Calculated properties

Q: What does r²SCAN give for BaCaAg (P2_1/c)?
A: The energy above hull (E_hull) is 32 meV per atom, the cohesive energy E_c is 2.51 eV per atom and the density ρ is 4.14 g cm⁻³.

Task: estimate the r²SCAN+U result for Nd2NiMnO6 (P21/c) (remark: 4f levels left out).
Answer: energy above hull (E_hull) 0.0 meV per atom, density ρ 7.23 g cm⁻³ and total magnetization excluding 4f moments 5 μB per formula unit

Task: estimate the r²SCAN result for AlSiP (P3m1).
Answer: energy above hull (E_hull) 58 meV per atom, cohesive energy E_c 4.32 eV per atom and density ρ 2.32 g cm⁻³

Task: estimate the r²SCAN+U result for BaSrFe4O8 (P-31m).
Answer: energy above hull (E_hull) 0.0 meV per atom and density ρ 4.59 g cm⁻³

Q: What does r²SCAN+U give for LaCeO2Cl2 (P4mm)?
A: The energy above hull (E_hull) is 1 meV per atom and the density ρ is 5.45 g cm⁻³.

Q: What does r²SCAN+rVV10 give for PbScInBr6 (P312)?
A: The energy above hull (E_hull) is 44 meV per atom, the cohesive energy E_c is 3.44 eV per atom, the density ρ is 4.47 g cm⁻³ and the heat of formation with spin-orbit effects included is -1.309 eV per atom.

Task: estimate the r²SCAN+rVV10 result for Nb2O5 (P21/m).
Answer: energy above hull (E_hull) 68 meV per atom, cohesive energy E_c 6.83 eV per atom and density ρ 5.11 g cm⁻³
Experiment gives Nb2O5 (phase not stated) a cohesive energy of 6.85 eV per atom (atomization enthalpy at 298 K, from measured heats, thermochemical cycle) and a density of 4.6 g/cm³ (given as specific gravity).

Q: What does r²SCAN+rVV10 give for K3PbIn3Br8 (R-3m)?
A: The energy above hull (E_hull) is 53 meV per atom, the cohesive energy E_c is 2.96 eV per atom, the density ρ is 3.87 g cm⁻³ and the heat of formation with spin-orbit effects included is -1.228 eV per atom.